Computed values

Crystal	Symmetry	System	Method	Result
Cu1 Na2 O4 Ti1	P-1	-	r2SCANh	calculated least direct gap 2.88 eV; density 4.36 g/cm³; energy above competing phases 32 meV/atom
Bi2 Li8 Te1	Immm	-	HSE06	calculated least direct gap 1.12 eV
Al1 Ba1 Te4 Y1	P2_1/m	-	HSE06	calculated least direct gap 1.71 eV; calculated band gap with spin-orbit coupling 1.26 eV; calculated least direct gap with spin-orbit coupling 1.66 eV
Tl2Ti4O9	C2/m	-	HSE06	calculated least direct gap 4.12 eV
Ra4Ba4PtHf7O24	P-3m1	-	HSE06	calculated least direct gap 4.48 eV; calculated band gap with spin-orbit coupling 4.41 eV
Mg3 Mn1 O4	Cmmm	-	HSE06	calculated least direct gap 3.88 eV
CdSb	Pbca	on the r2SCAN+rVV10 structure	G0W0 from PBE	calculated least direct gap 0.55 eV
Ir1 Mn1 O4	I4_1md	-	HSE06	calculated least direct gap 1.56 eV